Calculated properties

Compound & Symmetry & Theory & Result \\
\hline
Ga$_2$PSb & No. 166 & r2SCAN meta-GGA & unit cell volume (hexagonal axes) 241.0 Å³; number of formula units Z 3 \\
Nb$_3$Al$_5$ & No. 47 & DFT (PBEsol) & volume of the conventional unit cell 128.2 Å³; number of formula units Z 1; volume per atom 16.03 Å³ \\
Lu$_3$Ru$_2$Pt & No. 123 & r2SCAN meta-GGA & cell volume V 112.3 Å³; number of atoms in the cell 6 \\
Ba2AgP & R-3m & r2SCAN meta-GGA & volume of the conventional unit cell (hexagonal axes, Z = 3) 463.6 Å³ \\
Cs$_4$SrCaMg$_2$Bi$_4$ & No. 40 & r2SCAN meta-GGA & unit cell volume (48 atoms) 2080 Å³; volume per atom 43.33 Å³ \\
B$_3$P$_2$Sb & No. 119 & DFT (PBE) & volume of the unit cell (12 atoms) 168.3 Å³; volume per atom 14.02 Å³ \\
Co$_2$Fe$_3$O$_6$ & No. 12 & r2SCAN meta-GGA & unit-cell volume (Z = 2) 221.3 Å³ \\
Mg$_2$Sc$_2$Zn & No. 139 & r2SCAN meta-GGA & unit-cell volume (10 atoms) 212.4 Å³ \\